tetragonal Mg2Ru5GeB2 (P4/mbm) by DFT-r2SCAN → formation energy per atom -0.3 eV/atom